Simulation summary

r²SCAN+rVV10 gives monoclinic AlPoBr (space group P2_1/c, no. 14) a nearest-neighbour Al–Br distance of 2.30 Å and a nearest-neighbour Al–Po distance of 2.74 Å.

r²SCAN+rVV10 gives orthorhombic CsNa2Bi intermetallic (space group Pmmn, no. 59) a hole effective mass along the a axis of 0.32 m_0, an effective mass of holes in the b direction of 2.0 m_0 and a hole effective mass along the c axis of 26 m_0.

r2SCAN predicts that monoclinic Sc4GeSe3 (space group P2/c, no. 13) (-2% biaxial strain in the (001) plane) has a unit-cell parameter a of 6.604 Å, a b of 7.617 Å, a lattice parameter c of 6.800 Å, a ρ of 5.020 g/cc, a nearest-neighbor distance averaged over all atoms of 2.671 Å and a minimum distance from Sc to its nearest neighbors of 2.633 Å.

r2SCAN predicts that crystalline Ta3Lu in contact with amorphous ZrO2 (remark: a learned potential made the glass; this method failed its lab check) has an effective work function of 3.562 eV.

HSE06 with spin–orbit coupling predicts that negative charge carriers (e⁻) in cubic cobalt phosphide CoP3 (space group Im-3, no. 204) has a thermoelectric power at 300 K and a carrier density of 1e+18 cm⁻³ of -378 μV/K, a thermoelectric power at 300 K and a carrier density of 1e+19 cm⁻³ of -268 μV/K, a thermoelectric power at 300 K and a carrier density of 1e+20 cm⁻³ of -118 μV/K and a thermoelectric power at 300 K and a carrier density of 1e+21 cm⁻³ of -72 μV/K.

r²SCAN with spin–orbit coupling predicts that negative charge carriers (e⁻) in rhombohedral KNO3 (space group R3m, no. 160) has a peak τ-scaled power factor σS²/τ at 300 K of 7.9 ×10¹⁰ W/(m K² s), a peak τ-scaled power factor σS²/τ at 600 K of 18 ×10¹⁰ W/(m K² s) and a peak τ-scaled power factor σS²/τ at 900 K of 23 ×10¹⁰ W/(m K² s).

r2SCAN gives MgZr2Au6 (space group C2/m) a reflectivity (450 nm) of 49 %, a reflectivity (550 nm) of 51 %, a reflectivity (633 nm) of 49 % and a reflectivity (650 nm) of 49 %.

r2SCAN gives hexagonal neptunium boride NpB2 (space group P6/mmm, no. 191) a computed VBM–CBM gap of 0.0 eV.

r²SCAN, harmonic predicts that Rb2LiGaF6 (space group Fm-3m) (element: Li) has a frequency of the lowest-lying optic mode at the Brillouin-zone centre (r²SCAN, imaginary taken as negative) of 111 1/cm, a r2SCAN wavenumber of the highest optical mode at Γ excluding the non-analytical term of 508 1/cm, a DFT (r2SCAN) frequency of the lowest-lying period-doubling lattice mode (imaginary taken as negative) of 57 1/cm, a r²SCAN minimum phonon frequency (negative if imaginary, otherwise set to 0) of 0 1/cm, a maximum phonon frequency (r2SCAN) of 508 1/cm and a r2SCAN phonon frequency averaged over all modes of 234 1/cm.

PET-MAD-S 1.6 (machine-learned potential) predicts that Ge2SSe (space group I41/amd) (at 2 GPa) (remark: without LO-TO splitting) has an ω_max(Γ) of 186 1/cm.

r²SCAN+D4 predicts that tetragonal copper chromium fluoride CuCrF8 (space group I4/m, no. 87) has a G of 13 GPa and a tensile modulus of 31 GPa.

r2SCAN gives tetragonal La2Hf2O5S2 (space group I4/mmm, no. 139) a hull distance of 0.0 meV atom⁻¹, a cohesive energy of 7.15 eV per atom, a ρ of 6.62 g/cc and a ΔE_f with SOC of -3.445 eV per atom.

PBEsol gives triclinic Na2HgCl3I (space group P1, no. 1) (on the lattice of Ag2HgCl3I) a computed minimum direct energy gap of 2.411 eV.

r2SCAN gives cubic Rh2ZnGa intermetallic (space group Fm-3m, no. 225) an interband imaginary permittivity ε″ at 3 eV of 12 and an interband imaginary permittivity ε″ at 5 eV of 3.9.

r²SCAN+rVV10 gives cubic Ba3SnO(110) covered by monoclinic NbAs2(001) a work of interfacial separation of 1.98 J m-2, a shortest interfacial contact distance of 2.69 Å and a work function difference (NbAs2 minus Ba3SnO) of 3.54 eV.

r2SCAN predicts that orthorhombic MoCoNi6 intermetallic (space group Amm2, no. 38) has a formation energy of 0.0 eV per atom.